GGA-PBEsol gives Na4MgZn3As4 [I-42m] an orientationally averaged effective hole mass (harmonic average) of 0.143 m_0, a Hill shear modulus of 23.89 GPa, an isotropic Young's modulus in the Voigt–Reuss–Hill (VRH) scheme of 60.02 GPa, a maximum zone-centre phonon frequency ω<sub>max</sub> of the modelled cell of 294.0 cm^-1, a mixing energy relative to NaMgAs and NaZnAs in the P4/nmm structure of -1.745 meV atom⁻¹ and a Poisson's ratio ν<sub>H</sub> in the Hill approximation of 0.256.